crystal & space group & method & result \\
\hline
SrAg(SO$_4$)$_2$ & P$\bar{1}$ & DFT-r2SCAN & field gradient Vzz (S) -1.36 ×10²¹ V/m²; field gradient's asymmetry (S) 0.64; quadrupole coupling size (S) 2.28 MHz; highest NQR line (S) 1.22 MHz \\
CuPSe$_2$ & Pnma & DFT-r2SCAN & field gradient Vzz (Cu) -3.03 ×10²¹ V/m²; field gradient's asymmetry (Cu) 0.53; quadrupole coupling size (Cu) 16.1 MHz; highest NQR line (Cu) 8.43 MHz; field gradient Vzz (P) -2.70 ×10²¹ V/m²; field gradient's asymmetry (P) 0.50 \\
Ta$_6$VPt & Pm$\bar{3}$ & DFT-r2SCAN & field gradient Vzz (Ta) 20.8 ×10²¹ V/m²; field gradient's asymmetry (Ta) 0.38; quadrupole coupling size (Ta) 1590 MHz; highest NQR line (Ta) 336 MHz \\
Ti$_3$Fe$_2$Ga$_3$ & P$\bar{6}$2m & DFT-r2SCAN & field gradient Vzz (Ga) -6.54 ×10²¹ V/m²; field gradient's asymmetry (Ga) 0.82; quadrupole coupling size (Ga) 27.0 MHz; highest NQR line (Ga) 14.9 MHz \\
Fr$_2$Au$_2$Tl & C2/c & DFT-r2SCAN & field gradient Vzz (Fr) -19.5 ×10²¹ V/m²; field gradient's asymmetry (Fr) 0.91; field gradient Vzz (Tl) 7.38 ×10²¹ V/m² \\
Cs$_3$KTh$_2$S$_6$ & C2/m & r²SCAN+rVV10 & field gradient Vzz (K) 2.65 ×10²¹ V/m²; field gradient's asymmetry (K) 0.51; quadrupole coupling size (K) 3.86 MHz; highest NQR line (K) 2.01 MHz; field gradient Vzz (Th) 19.0 ×10²¹ V/m²; field gradient's asymmetry (Th) 0.33 \\
TiMn12 & P-4m2 & DFT-r2SCAN & field gradient Vzz (Ti) 1.40 ×10²¹ V/m²; field gradient's asymmetry (Ti) 0.28; quadrupole coupling size (Ti) 8.35 MHz; highest NQR line (Ti) 1.78 MHz \\
sodium gallium hydride (NaGaH$_4$) & Cmcm & DFT-r2SCAN & field gradient Vzz (Na) -0.24 ×10²¹ V/m²; field gradient's asymmetry (Na) 0.78; quadrupole coupling size (Na) 0.592 MHz; highest NQR line (Na) 0.325 MHz; field gradient Vzz (Ga) 1.45 ×10²¹ V/m²; field gradient's asymmetry (Ga) 0.79 \\
double perovskite Ca$_2$FeSbO$_6$ & - & r²SCAN+U & field gradient Vzz (Ca) -2.40 ×10²¹ V/m²; field gradient's asymmetry (Ca) 0.17; quadrupole coupling size (Ca) 2.37 MHz; highest NQR line (Ca) 0.505 MHz; field gradient Vzz (Fe) -0.70 ×10²¹ V/m²; field gradient's asymmetry (Fe) 0.21 \\
Sr2PdSnO6 & P21/c & DFT-r2SCAN & field gradient Vzz (Sr) -4.84 ×10²¹ V/m²; field gradient's asymmetry (Sr) 0.57; quadrupole coupling size (Sr) 35.7 MHz; highest NQR line (Sr) 5.79 MHz; field gradient Vzz (Sn) 0.61 ×10²¹ V/m²; field gradient's asymmetry (Sn) 0.80 \\
Ca(PF$_6$)F & P$\bar{1}$ & DFT-r2SCAN & field gradient Vzz (Ca) 3.20 ×10²¹ V/m²; field gradient's asymmetry (Ca) 0.47; quadrupole coupling size (Ca) 3.16 MHz; highest NQR line (Ca) 0.662 MHz; field gradient Vzz (P) -2.44 ×10²¹ V/m²; field gradient's asymmetry (P) 0.16 \\
Sc$_2$CoAu & P4/mmm & DFT-r2SCAN & field gradient Vzz (Sc) 0.35 ×10²¹ V/m²; quadrupole coupling size (Sc) 1.89 MHz; highest NQR line (Sc) 0.394 MHz; field gradient Vzz (Co) -2.37 ×10²¹ V/m²; field gradient's asymmetry (Co) 0.00 \\
Gd$_3$Mg$_3$Hg$_2$Zn & P$\bar{6}$2m & DFT-r2SCAN & field gradient Vzz (Gd) 8.68 ×10²¹ V/m²; field gradient's asymmetry (Gd) 0.51; quadrupole coupling size (Gd) 266 MHz; highest NQR line (Gd) 139 MHz; field gradient Vzz (Mg) -0.46 ×10²¹ V/m²; field gradient's asymmetry (Mg) 0.70 \\
MoFeGa & P$\bar{6}$2m & DFT-r2SCAN & field gradient Vzz (Mo) -8.36 ×10²¹ V/m²; field gradient's asymmetry (Mo) 0.75; quadrupole coupling size (Mo) 4.45 MHz; highest NQR line (Mo) 1.23 MHz; field gradient Vzz (Ga) 7.43 ×10²¹ V/m²; field gradient's asymmetry (Ga) 0.23 \\
La$_3$Co$_2$Sn$_7$ & Cmmm & DFT-r2SCAN & field gradient Vzz (Co) -3.01 ×10²¹ V/m²; field gradient's asymmetry (Co) 0.01; quadrupole coupling size (Co) 30.6 MHz; highest NQR line (Co) 6.55 MHz \\
RbY(SeO$_4$)$_2$ & P$\bar{3}$ & DFT-r2SCAN & field gradient Vzz (Rb) 2.93 ×10²¹ V/m²; field gradient's asymmetry (Rb) 0.00; quadrupole coupling size (Rb) 9.46 MHz; highest NQR line (Rb) 4.73 MHz; field gradient Vzz (Y) -3.59 ×10²¹ V/m²; field gradient's asymmetry (Y) 0.00 \\
CaSn(BO$_3$)$_2$ & R$\bar{3}$ & DFT-r2SCAN & field gradient Vzz (B) 2.76 ×10²¹ V/m²; field gradient's asymmetry (B) 0.00; quadrupole coupling size (B) 2.71 MHz; highest NQR line (B) 1.36 MHz; field gradient Vzz (O) -7.50 ×10²¹ V/m²; field gradient's asymmetry (O) 1 \\
BaSrYSbO6 & P222 & DFT-r2SCAN & field gradient Vzz (Y) -0.58 ×10²¹ V/m²; field gradient's asymmetry (Y) 0.93; field gradient Vzz (Sb) 0.40 ×10²¹ V/m²; field gradient's asymmetry (Sb) 0.68; quadrupole coupling size (Sb) 5.20 MHz; highest NQR line (Sb) 1.45 MHz \\
KLuCr$_2$O$_8$ & P$\bar{3}$m1 & DFT-r2SCAN & field gradient Vzz (K) -1.83 ×10²¹ V/m²; field gradient's asymmetry (K) 0.00; quadrupole coupling size (K) 2.66 MHz; highest NQR line (K) 1.33 MHz; field gradient Vzz (Lu) -10.4 ×10²¹ V/m²; field gradient's asymmetry (Lu) 0.00 \\
Mn$_2$SnCl$_6$ & P$\bar{3}$1m & r²SCAN+U+rVV10 & field gradient Vzz (Cl) -8.41 ×10²¹ V/m²; field gradient's asymmetry (Cl) 0.61; quadrupole coupling size (Cl) 16.6 MHz; highest NQR line (Cl) 8.80 MHz \\
YAg$_2$Sn$_2$ & I4/mmm & DFT-r2SCAN & field gradient Vzz (Y) 3.57 ×10²¹ V/m²; field gradient's asymmetry (Y) 0.00; field gradient Vzz (Ag) -2.06 ×10²¹ V/m²; field gradient's asymmetry (Ag) 0.00; field gradient Vzz (Sn) 8.87 ×10²¹ V/m²; field gradient's asymmetry (Sn) 0.00 \\
Ca$_3$Ni$_3$In & Cmcm & DFT-r2SCAN & field gradient Vzz (In) 15.9 ×10²¹ V/m²; field gradient's asymmetry (In) 0.39; quadrupole coupling size (In) 297 MHz; highest NQR line (In) 49.0 MHz \\
CrNi$_7$ & P4/mmm & DFT-r2SCAN & field gradient Vzz (Cr) -0.54 ×10²¹ V/m²; field gradient's asymmetry (Cr) 0.00; quadrupole coupling size (Cr) 1.96 MHz; highest NQR line (Cr) 0.982 MHz \\
Y4ZnSe2 & C2/m & r²SCAN+rVV10 & field gradient Vzz (Zn) 8.00 ×10²¹ V/m²; field gradient's asymmetry (Zn) 0.67; quadrupole coupling size (Zn) 23.6 MHz; highest NQR line (Zn) 6.59 MHz; field gradient Vzz (Se) 3.30 ×10²¹ V/m²; field gradient's asymmetry (Se) 0.23 \\